DFT results

## FrEuPS4 (P21/m)
r2SCAN+rVV10 results
energy above hull: 0.0 meV/atom
density: 4.60 g/cm³
formation energy with spin-orbit coupling: -1.373 eV/atom

## Cs2BaCeO4 (P2/m)
r²SCAN results
energy above hull: 21 meV/atom
cohesive energy: 4.93 eV/atom
density: 5.86 g/cm³